Computed values

When Mg$_2$ZnTeO$_6$ (space group R3) (at 600 K) is calculated with DFT (r2SCAN), the a-axis lattice thermal conductivity is 3.5 W/m-K, the κ$_{lat}$ (b axis) is 3.5 W/m-K and the c-axis lattice thermal conductivity is 3.2 W/m-K.

We ran GAM on Al2AsSb (space group P-4m2) (remark: doubtful) and found that its ε$_∞$ (isotropic average) is 11.37 and its static refractive index n(0) averaged over directions is 3.372.

We ran r2SCAN+U on NiFe(PO$_4$)$_2$ (space group R3) and found that its E$_{form}$ is -2.0 eV per atom.

We ran DFT (r2SCAN) on SrAg$_2$Al$_2$ (space group I4/mmm) and found that its 4d orbital population per Ag atom (occupied states) is 9.8, its silver 4d band centre (filled states only, Fermi level at zero) is -5.38 eV, its 3p orbital population per Al atom (occupied states) is 2.7 and its aluminum 3p band centre (filled states only, Fermi level at zero) is -2.35 eV.